Compound; Symmetry; Functional; Result
Nb₅W₃; R3m, #160; r2SCAN; unit cell volume (hexagonal axes, 24 atoms) 408.7 Å³
TaNbN₂; Pmm2, #25; PBE; unit cell volume (4 atoms) 43.62 Å³
Mg₂SnSiN₄; C2, #5; MACE-MPA-0 (machine-learned potential); "unit cell volume 402.3 Å³; number of formula units Z 4"
V₄OsSb₂; I4/mcm, #140; PBE; unit-cell volume (Z = 4) 488.0 Å³
Ca₂LaPt₂PdGa₃; Amm2, #38; PBEsol; "unit cell volume (18 atoms) 358.6 Å³; volume per atom 19.92 Å³"
CaRu₂Si₂; I4/mmm, #139; r2SCAN; "cell volume V 168.6 Å³; number of atoms in the cell 10; volume per atom 16.86 Å³"
Bi2S3; R-3m; optB88-vdW; "conventional cell volume (hexagonal axes) 398.0 Å³; number of formula units Z 3; volume per atom 26.53 Å³"
Cs2NaVI6; P-3m1; PBEsol; "unit cell volume 410.8 Å³; number of formula units Z 1"
Sc₄C₂SSe; P6̄m2, #187; PET-OMAD-S (machine-learned potential); "cell volume V 122.9 Å³; number of formula units Z 1"
InGaAlP₃; Cc, #9; MACE-MPA-0 (machine-learned potential); "volume of the conventional unit cell 544.2 Å³; number of atoms in the cell 24"
rocksalt tin selenide; Fm3̄m, #225; revM06; unit cell volume (Z = 4) 218.8 Å³
Cu₄Rh₅O₁₀; C2/m, #12; r2SCAN; "unit cell volume 466.3 Å³; number of formula units Z 2"
LiCo₂AlO₄; Pmn2₁, #31; r2SCAN+U; unit-cell volume (Z = 2) 176.3 Å³
Cs₂NiSbAs; Amm2, #38; r2SCAN; "cell volume 707.0 Å³; number of atoms in the cell 20; volume per atom 35.35 Å³"
K₂AuGaF₆; C2/m, #12; r2SCAN; "cell volume 364.0 Å³; number of atoms in the cell 20"
tetragonal sodium thiophosphate; P4̄2₁c, #114; HSE06+D3; "unit cell volume (16 atoms) 315.4 Å³; volume per atom 19.71 Å³"
WMoRu₅Ag; Amm2, #38; SevenNet-0 (machine-learned potential); cell volume V (Z = 2) 242.4 Å³
CaNb₂S₆; C2/m, #12; HSE06; "unit cell volume (18 atoms) 438.0 Å³; volume per atom 24.34 Å³"
Y₃Pd₂₀Si₆; Fm3̄m, #225; r2SCAN; unit cell volume (116 atoms) 1824 Å³
dolerophanite (copper oxysulfate); -; r2SCAN+U; "unit cell volume 381.8 Å³; number of formula units Z 4"
Au₅Pt; P6̄2m, #189; EAM (force field); "cell volume V 99.91 Å³; number of formula units Z 1"
CdHg4S3Te2; Cm; Stillinger-Weber (force field); cell volume V (20 atoms) 564.2 Å³
ZnSe (zinc selenide); -; PBEsol; "unit-cell volume (Z = 4) 178.4 Å³; volume per atom 22.31 Å³"
Na2N; Fmm2; rev-vdW-DF2; "conventional cell volume 1710 Å³; number of atoms in the cell 72"